compound & symmetry & method & result \\
\hline
HgSiSe & Pmn21 & r2SCAN & cell volume 152.5 Å³; number of formula units Z 2 \\
BiAuS2 & P1 & r2SCAN+rVV10 & volume of the unit cell (Z = 2) 207.2 Å³ \\
hexagonal Au$_2$Cs & P6/mmm & r2SCAN & volume of the unit cell (3 atoms) 99.66 Å³; volume per atom 33.22 Å³ \\
rhombohedral Ba$_3$MgO$_4$ & R$\bar{3}$c & LDA & unit cell volume (hexagonal axes) 854.8 Å³; number of atoms in the cell 48; volume per atom 17.81 Å³ \\
La2Ir9B6 & P6/mmm & r2SCAN & cell volume V 240.9 Å³; number of formula units Z 1 \\
cubic MgO$_6$ReSr$_2$ & Fm$\bar{3}$m & r2SCAN & unit cell volume (Z = 4) 490.1 Å³ \\
monoclinic AlGaS$_3$ & Cc & SCAN+rVV10 & volume of the conventional unit cell 428.1 Å³; number of atoms in the cell 20 \\
rhombohedral GeN$_2$Si & R3m & PET-MAD-S 1.6+D3(BJ) (machine-learned potential) & unit cell volume (hexagonal axes, 12 atoms) 161.7 Å³; volume per atom 13.48 Å³ \\
tetragonal InPt$_2$Zr & P4$_2$/mmc & PBEsol & unit cell volume (16 atoms) 288.5 Å³ \\
rhombohedral MgO$_2$Zn & R$\bar{3}$m & r2SCAN+rVV10 & volume of the unit cell (hexagonal axes) 113.2 Å³; number of formula units Z 3 \\
trigonal AtO$_6$RaSc & P312 & r2SCAN & cell volume (Z = 1) 155.7 Å³; volume per atom 17.30 Å³ \\
orthorhombic H$_8$N$_2$Se$_2$ & Amm2 & r2SCAN+rVV10 & conventional cell volume (Z = 2) 295.0 Å³ \\
Lu2Te3 & P21/m & HSE06 & unit-cell volume 340.5 Å³; number of atoms in the cell 10 \\
orthorhombic AuMoTi$_2$ & Ama2 & PET-OMAD-S (machine-learned potential) & conventional cell volume 251.6 Å³; number of atoms in the cell 16 \\
monoclinic Al$_2$Te$_3$ & Cc & r2SCAN & cell volume (Z = 4) 650.8 Å³; volume per atom 32.54 Å³ \\
orthorhombic Al$_2$Cu$_3$Ni$_3$ & Pmm2 & r2SCAN & unit cell volume (8 atoms) 91.76 Å³ \\
orthorhombic La$_2$S$_2$Se & Immm & r2SCAN & unit-cell volume 334.2 Å³; number of formula units Z 2 \\
Sc6InN7 & R-3 & optB86b-vdW & volume of the conventional unit cell (hexagonal axes) 484.9 Å³; number of atoms in the cell 42 \\
MnAlF7 & C2 & r2SCAN+U & unit cell volume 390.6 Å³; number of atoms in the cell 36 \\
monoclinic Li$_4$O$_4$Pu & C2/m & r2SCAN+U & unit cell volume (18 atoms) 211.9 Å³ \\
tetragonal O$_{10}$Te$_8$Th$_9$ & I4/mmm & r2SCAN+rVV10 & volume of the conventional unit cell (Z = 2) 1135 Å³ \\
tetragonal AlAsPbSe & P4/mmm & PET-OMat-S (machine-learned potential) & unit cell volume 98.11 Å³; number of atoms in the cell 4; volume per atom 24.53 Å³ \\
IrAgCu2Al4 & P3m1 & r2SCAN & unit cell volume (8 atoms) 119.6 Å³ \\
cubic Ag$_3$Cl$_4$Na & Pm$\bar{3}$m & PET-OMAD-S (machine-learned potential) & unit cell volume 163.9 Å³; number of formula units Z 1; volume per atom 20.48 Å³ \\